Calculated properties

SrAg2Si2 (space group I4/mmm), spin-orbit: if heavy | phonons alone in r2SCAN, at 300 K | phonon contribution to the electrical resistivity at room temperature 10.17 micro-ohm cm | electron MFP at room temperature (r²SCAN, incl. SOC correction if any) 15.4 nm